1. Pd3Te2 in R32, #155: r2SCAN+rVV10 unit cell volume (hexagonal axes, 15 atoms) 316.9 Å³
2. GaAl2P2As in P3m1, #156: MACE-MPA-0 (machine-learned potential) unit cell volume 129.7 Å³, number of formula units Z 1
3. CaMg14MnO16 in P4/mmm, #123: r2SCAN+U unit cell volume (Z = 1) 311.7 Å³, volume per atom 9.740 Å³
4. Li2InGaO4 in I-4, #82: DFT (PBEsol) unit cell volume 188.5 Å³, number of formula units Z 2
5. Ga6AlSb7 in Imm2: LAK unit cell volume (28 atoms) 859.9 Å³, volume per atom 30.71 Å³
6. W7Ta in P-4m2, #115: DFT (PBE) unit cell volume (Z = 1) 133.1 Å³
7. ErAlSi in Cmcm, #63: r2SCAN meta-GGA unit cell volume 227.8 Å³, number of atoms in the cell 12
8. KTe3 in C2/m, #12: r2SCAN+rVV10 unit cell volume (8 atoms) 325.2 Å³
9. Rb2HgPdCl6 in I4/mmm, #139: r2SCAN+rVV10 unit cell volume 556.8 Å³, number of atoms in the cell 20, volume per atom 27.84 Å³
10. Au2Ag3Cu3 in P4mm, #99: PET-MAD-S 1.6 (machine-learned potential) unit cell volume 122.2 Å³, number of atoms in the cell 8
11. SrPb3 in Pm-3m, #221: SevenNet-0 (machine-learned potential) unit cell volume (4 atoms) 128.1 Å³
12. BaAuGa2 in R-3m, #166: r2SCAN meta-GGA unit cell volume (hexagonal axes, 12 atoms) 306.5 Å³